When the (110) face of hardystonite (Ca2ZnSi2O7) (SiO-terminated, with 2 O beneath, from the bulk band edges) is calculated with HSE06, the surface IP is 7.43 eV.
We ran PBEsol+DMFT at 600 K, paramagnetic on MnCr5N3 (Cm, no. 8) (double counting: following, bands: pbesol, kelvin: 600) and found that its DMFT spectral gap in the paramagnetic state is 0.0 eV, its mass renormalisation factor within DMFT is 1.84, its Sommerfeld constant per formula unit calculated within DMFT is 40.3 mJ/(mol K²), its largest persistent on-site moment along one axis in the paramagnetic DMFT solution is 1.39 μ_B and its largest single-axis instantaneous local moment from dynamical mean-field theory is 2.44 μ_B.
When K3MnO4 (P2_13, no. 198) is calculated with r2SCAN+U, the n-type DOS effective mass is 9.0 m₀, the N_c at 300 K is 6.7e+20 cm⁻³, the E(next same-spin CB) − E(lowest CB) is 0.00 eV, the exchange splitting between the conduction band minima of the two spin channels is 0.70 eV, the effective mass of a hole (m*_h) is 8.7 m₀ and the DOS effective mass m*_DOS (holes) is 7.0 m₀.
When Mn4Ni15Pd (P4/mmm, no. 123) is calculated with r2SCAN + spin-orbit coupling, the orbital moment of Pd for c-axis magnetisation is 0.030 μ_B and the μ_orb of Pd (spins ∥ a) is 0.035 μ_B.
When Nb2Ru3Mo4 (P-3m1) is calculated with MACE-MPA-0 (machine-learned potential), the G_VRH is 62.66 GPa, the Hill Young's modulus E_H is 174.2 GPa, the C11 is 354.4 GPa, the C12 is 221.8 GPa, the C13 is 214.5 GPa and the C33 is 373.4 GPa.
When NaRuO2 (C2/m) is calculated with r²SCAN, the transport spin polarization is -100 %.
We ran r²SCAN on SrIrSb (Pnma, no. 62) and found that its strontium electric field gradient (V_zz) is 3.34 ×10²¹ V/m², its Sr-site field-gradient asymmetry parameter is 0.36, its size of the Sr NMR quadrupolar coupling C_Q is 24.6 MHz, its highest-frequency Sr NQR line is 4.06 MHz, its antimony electric field gradient (V_zz) is 7.83 ×10²¹ V/m² and its Sb-site field-gradient asymmetry parameter is 0.21.
We ran HSE06 + spin-orbit coupling on Zn0.4375Cd0.5625Se/Zn0.4375Cd0.3125Mg0.25Se on InP(001) and found that its conduction band discontinuity ΔE_c (positive if higher in Zn0.4375Cd0.3125Mg0.25Se) is 0.314 eV, its valence band discontinuity ΔE_v (positive if higher in Zn0.4375Cd0.5625Se) is 0.173 eV, its calculated E_g(Zn0.4375Cd0.5625Se) is 1.68 eV and its calculated E_g(Zn0.4375Cd0.3125Mg0.25Se) is 2.17 eV.
When Tc7N (R-3, no. 148) is calculated with PBEsol with the coupling to phonons, the Sommerfeld constant γ is 28.84 mJ/(mol K²).
When LaPd5CuSn (P4/mmm) is calculated with r²SCAN, the rigidity modulus is 46 GPa and the elastic modulus is 123 GPa.
When AlTi4N3 (0001) [P6_3/mmc] grown on ThOTe (001) [P4/nmm], coincidence cell 2 is calculated with r2SCAN+rVV10 (remark: this method failed a lab check: work of separation), the work of separation W_sep is 1.86 J/m².
We ran r²SCAN on ZnWO4 (I41/a) (remark: doubtful: two programs disagree under PBEsol) and found that its unit cell dimension c is 11.55 angstrom.
When a (11-20)-oriented Cs2K2HgSb2 surface (R-3m, no. 166) (15.2 Å thick) is calculated with HISS, the calculated direct gap E_g,dir is 1.159 eV.
When La5InGa2 (I4/mcm, no. 140) is calculated with r²SCAN, the ρλ along the worst axis is 57.1 ×10⁻¹⁶ Ω m² and the transport spin polarization is 10 %.
We ran r2SCAN+rVV10 on PbO (Pmn2_1, no. 31) (calculated at 300 K) and found that its lattice thermal conductivity (κ_l) along [100] is 6.6 W/(m·K), its lattice thermal conductivity κ_l in the b direction is 1.3 W/(m·K) and its lattice thermal conductivity along the c axis is 4.5 W/(m·K). Measurements on PbO (phase not stated) find a thermal conductivity of 2.77 W/(m K) (ceramic, 310.9 K, bulk density 7.98 g/cm3) and a thermal conductivity of 2.8 W/(m K) (298 K).
We ran LDA on Pb2WTiO6 (C2/m) and found that its E_form is -2.33 eV per atom.
When Sc5AsSe4 (Immm) is calculated with HSE03, the calculated VBM–CBM gap is 0.00 eV.
We ran HSE06 on an O vacancy defect in Sb2S6O21 (P-1, no. 2) (on the 2i (0.38, 0.09, 0.09) site) and found that its (+2/0) level relative to the valence band maximum is 1.86 eV and its (+2/0) level's depth below the conduction band minimum is 4.12 eV.
When C9H11N3O2 (Cc, no. 9) is calculated with r2SCAN+rVV10, the rigidity modulus is 5.5 GPa, the elastic modulus is 14.4 GPa, the Poisson's ratio is 0.30, the theoretical density is 1.43 g/cm³, the bulk modulus (K) is 11.2 GPa and the A^U is 5.2.
When Li2SiN4S (I-4, no. 82) is calculated with HSE06, the calculated direct band gap is 6.05 eV.
We ran a fit to the RPA's screening (on r2SCAN's bands) on HfZr3O8 (P1) and found that its range-separation parameter μ is 1.49 Å⁻¹.
When AgCu2PdF8 (C2/m, no. 12) is calculated with r2SCAN+U, the PDOS(E_F) of silver 4d orbitals per eV per atom of Ag is 0.74, the PDOS(E_F) of copper 3d orbitals per eV per atom of Cu is 0.059, the PDOS(E_F) of palladium 4d orbitals per eV per atom of Pd is 0.87 and the PDOS(E_F) of fluorine 2p orbitals per eV per atom of F is 0.13.
When the TiN/SiGe (100) metal-semiconductor junction is calculated with r2SCAN with HSE06 band edges (remark: this method failed a lab check: a barrier's change between two nitrides or other such compounds on Si or Ge), the n-type Schottky barrier height is 1.01 eV and the p-type Schottky barrier height is 0.0290 eV.
When Pb3Sn2Se5 (I4/mmm, no. 139) ((001) in-plane biaxial strain of +1%) is calculated with r²SCAN, the strain along the (001) plane normal is -0.188 %.
We ran r2SCAN+rVV10+SOC on Sn3TeSe5 (R3, no. 146) (+1.5% (0001) biaxial strain, out-of-plane dimension fixed) and found that its energy relative to the unstrained structure is 4.866 meV atom⁻¹ and its mean biaxial stress (tension positive) is 1.831 GPa.
We ran r2SCAN+rVV10 on AgGa5Se8 (P-42m, no. 111) (calculated at 600 K) and found that its median mean free path of heat-carrying phonons is 11 nm, its median group velocity v_g of the heat carriers is 1.6 km s⁻¹ and its κ-weighted median phonon relaxation time is 6.7 ps.
When a vertical In2Se3-tet/HfS3 heterostructure of monolayers is calculated with r2SCAN+rVV10 with HSE06 band edges, the conduction band discontinuity ΔE_c (positive if higher in In2Se3-tet) is 0.627 eV.
We ran HSE06 + spin-orbit coupling on CB electrons in CaZnSi (P6_3/mmc, no. 194) and found that its thermopower at 900 K for a doping level of 1e+18 cm⁻³ is -19 μV/K, its thermopower at 900 K for a doping level of 1e+19 cm⁻³ is -21 μV/K, its thermopower at 900 K for a doping level of 1e+20 cm⁻³ is -42 μV/K and its thermopower at 900 K for a doping level of 1e+21 cm⁻³ is -118 μV/K.
We ran r²SCAN on FeCu5 (C2/m, no. 12) and found that its plasma frequency ω_p is 4.35 eV, its rms Fermi velocity ⟨v_F²⟩^(1/2) is 4.19 ×10⁵ m/s, its resistivity–mean free path product (ρλ) is 11.8 ×10⁻¹⁶ Ω m², its ħω_p,min is 3.46 eV, its maximum plasma frequency is 5.26 eV and its best-axis ρλ is 7.38 ×10⁻¹⁶ Ω m².
When Li3Co3(PO4)4 (P1, no. 1) is calculated with r2SCAN+U, the magnetization is 0.079 T.
We ran Boltzmann transport at a constant relaxation time (r2SCAN's bands fitted to HSE06's, with spin-orbit coupling) on Mg3BiSb5 (I212121) (temperature: 900, bands: hse06, doping: 19) and found that its S (n_e = 10¹⁹ cm⁻³, T = 900 K, constant τ) is -456 μV/K, its conductivity mass of electrons (n = 10¹⁹ cm⁻³, T = 900 K) is 0.35 m₀, its complexity factor at 900 K under 10¹⁹ cm⁻³ electron doping is 6.1, its n-type PF_max (900 K, τ = 10 fs) is 67.2 μW/(cm K²), its (S²σ)_max for electron doping along the highest-PF axis (CRTA, τ = 10 fs, T = 900 K) is 83.0 μW/(cm K²) and its n-type PF_best/PF_worst at 900 K and the optimal doping for the best axis is 2.2.
We ran r2SCAN + spin-orbit coupling on mobile holes (h⁺) in SnTa2O6 (C2/m, no. 12) and found that its maximum S²σ/τ at 300 K is 15 ×10¹⁰ W/(m K² s), its maximum S²σ/τ at 600 K is 32 ×10¹⁰ W/(m K² s) and its maximum S²σ/τ at 900 K is 43 ×10¹⁰ W/(m K² s).